Compound; Space group; Method; Theoretical smallest vertical gap relative to the band gap E_g, both from DD-RSH-CAM [eV]
K4Hf5O12; P-3m1; DD-RSH-CAM with spin-orbit coupling; 0.00
RbMoSbO6; Ima2; DD-RSH-CAM with spin-orbit coupling; 0.02
CaGa2Te4; I422; DD-RSH-CAM with spin-orbit coupling; 0.49
hexagonal tungsten bronze-type aluminium trifluoride; -; DD-RSH-CAM; 0.00